Computed values

Within r²SCAN, Sr2PdTiO6 (space group I4/m) is found to have a formation energy relative to the convex hull of 4 meV atom⁻¹, an atomization energy per atom of 5.48 eV/atom and a crystal density of 5.90 g/cc.
Within r²SCAN, Ba2Ta6O15(SeO3)2 (space group C2/m) is found to have a formation energy relative to the convex hull of 0.0 meV atom⁻¹, an atomization energy per atom of 6.55 eV/atom, a crystal density of 6.85 g/cc and a SOC-corrected formation energy of -2.787 eV/atom.
Within r²SCAN, BaCu2F8 (space group C2) is found to have a formation energy relative to the convex hull of 64 meV atom⁻¹, an atomization energy per atom of 3.86 eV/atom and a crystal density of 4.20 g/cc.
PaICl6 (space group P-1) was studied in r²SCAN+rVV10, where its formation energy relative to the convex hull equals 32 meV atom⁻¹, its atomization energy per atom equals 3.67 eV/atom, its crystal density equals 3.71 g/cc and its SOC-corrected formation energy equals -1.664 eV/atom.
MgSb2F12 (space group P-1) was studied in r²SCAN+rVV10, where its formation energy relative to the convex hull equals 0.0 meV atom⁻¹, its atomization energy per atom equals 3.99 eV/atom, its crystal density equals 4.32 g/cc and its SOC-corrected formation energy equals -2.785 eV/atom.
C10H8N2O6V2Zn (space group P-1) was studied in r²SCAN+rVV10, where its formation energy relative to the convex hull equals 163 meV atom⁻¹, its atomization energy per atom equals 5.35 eV/atom and its crystal density equals 2.29 g/cc.
Ag3I2F (space group Cmcm) was studied in r²SCAN+rVV10, where its formation energy relative to the convex hull equals 37 meV atom⁻¹, its atomization energy per atom equals 2.77 eV/atom, its crystal density equals 6.44 g/cc and its SOC-corrected formation energy equals -0.543 eV/atom.
Within r²SCAN, Y4Mg3Cd (space group P4/mmm) is found to have a formation energy relative to the convex hull of 2 meV atom⁻¹, an atomization energy per atom of 3.02 eV/atom and a crystal density of 4.11 g/cc.
Within r²SCAN+rVV10, RbTlSiSe2S (space group C2/m) is found to have a formation energy relative to the convex hull of 0.0 meV atom⁻¹, an atomization energy per atom of 3.67 eV/atom, a crystal density of 4.72 g/cc and a SOC-corrected formation energy of -0.899 eV/atom.
Within r²SCAN, Eu6Mg7H26 (space group C2/m) is found to have a formation energy relative to the convex hull of 11 meV atom⁻¹, an atomization energy per atom of 2.66 eV/atom and a crystal density of 4.16 g/cc.
Ti2Ni-type Hf2Pt was studied in r²SCAN, where its formation energy relative to the convex hull equals 0.0 meV atom⁻¹, its atomization energy per atom equals 6.98 eV/atom, its crystal density equals 15.21 g/cc and its SOC-corrected formation energy equals -0.859 eV/atom.
NaBaSbS3 (space group P2_1/c) was studied in r²SCAN+rVV10, where its formation energy relative to the convex hull equals 0.0 meV atom⁻¹, its atomization energy per atom equals 3.95 eV/atom, its crystal density equals 3.88 g/cc and its SOC-corrected formation energy equals -1.379 eV/atom.
Within r²SCAN+U, Sr2CoIrO6 (space group P-1) is found to have a formation energy relative to the convex hull of 0.0 meV atom⁻¹, a crystal density of 7.04 g/cc and a SOC-corrected formation energy of -2.040 eV/atom.
Within r²SCAN+U, MnP4O11 (space group P2_1/c) is found to have a formation energy relative to the convex hull of 0.0 meV atom⁻¹ and a crystal density of 2.63 g/cc.
When PbBi2S4 (Pnma) is measured, the density is 6.9 g/cm³ (galenobismutite). Within r²SCAN+rVV10, PbBi2S4 (space group Pnma) is found to have a formation energy relative to the convex hull of 0.0 meV atom⁻¹, an atomization energy per atom of 3.45 eV/atom, a crystal density of 7.15 g/cc and a SOC-corrected formation energy of -0.390 eV/atom.
C11H15NO (space group P-1) was studied in r²SCAN+rVV10, where its formation energy relative to the convex hull equals 106 meV atom⁻¹, its atomization energy per atom equals 4.73 eV/atom and its crystal density equals 1.24 g/cc.